Computed values

- monoclinic Zr6C3O2 (C2/m): r2SCAN phonon-limited resistivity at 300 K along the best direction in r2SCAN 23.24 μΩ cm
- Zr5TaC6 (C2/m): r2SCAN phonon-limited resistivity at 300 K along the best direction in r2SCAN 17.01 μΩ cm
- tetragonal LiNi2Al (I4/mmm): r2SCAN phonon-limited resistivity at 300 K along the best direction in r2SCAN 2.87 μΩ cm, ratio of the highest to the lowest resistivity by direction in r2SCAN 1.78, phonon-limited resistivity at 77 K by Ziman's formula in r2SCAN 0.52 μΩ cm, rise of the phonon-limited resistivity with temperature at 300 K in r2SCAN 0.389 % per K, Drude lifetime of the electrons at 300 K in r2SCAN 30.9 fs, plasma energy in r2SCAN 6.25 eV
- Zr3Sn (Pm-3m): r2SCAN phonon-limited resistivity at 300 K along the best direction in r2SCAN 60.44 μΩ cm, ratio of the highest to the lowest resistivity by direction in r2SCAN 1.00, phonon-limited resistivity at 77 K by Ziman's formula in r2SCAN 12.10 μΩ cm, rise of the phonon-limited resistivity with temperature at 300 K in r2SCAN 0.347 % per K, Drude lifetime of the electrons at 300 K in r2SCAN 4.8 fs, plasma energy in r2SCAN 4.10 eV